Formula & Symmetry & Theory & Mean Bader basin volume (Sr) [Å³] & Mean Bader basin volume (Cm) [Å³] & Mean Bader basin volume (Nb) [Å³] & Mean Bader basin volume (O) [Å³] \\
\hline
Sr$_2$CmNbO$_6$ & P2$_1$/c & r²SCAN & 16.7 & 16.9 & 8.9 & 14.5 \\